DFT results

According to PBE, GaCsCl4 (I-42m, tetragonal) has a total magnetic moment per formula unit of 0.00 μB.

According to r²SCAN+rVV10, HfSrAs2 (R-3m, rhombohedral) has a total magnetization per formula unit of 0.00 μ_B.

At the PBE level, Fe3Pt (P2/m, monoclinic) (remark: another spin order may be lower) shows a magnetic moment of 8.60 μB per formula unit.

According to PBE, Mn5Fe3As4 (P-42m) has a magnetic moment of 0.00 μB per formula unit.

At the HSE06 level, chalcopyrite AlInAs2 shows a magnetic moment per formula unit of 0.00 μB.

At the TPSS level, GeV2C2Sn (P3m1) (remark: doubtful: the cells may be in different spin or electronic states, so their differences needn't come from the stated change; another spin order may be lower) shows a magnetic moment per formula unit of 1.38 μB.

At the r²SCAN level, AlFe5Mn2 (I4/mmm, tetragonal) shows a total magnetization per formula unit of 12.42 μ_B.

At the r²SCAN level, Y2O3 (Pn-3m, cubic) shows a total magnetic moment per formula unit of 0.00 μB.

According to HSE06, LaLiS2 (Pmmn, orthorhombic) has a total magnetic moment of 0.00 μB/formula unit.

According to r²SCAN, ScZr2N3 (Immm) has a net moment per formula unit of 0.00 μB.

At the HSE06 level, Pb3V2O7 (I4/mmm) (remark: another spin order may be lower) shows a net magnetic moment of 2.00 μB/formula unit.

According to r²SCAN, TiNb2AuN (P4/mmm) has a magnetic moment per formula unit of 0.00 μB.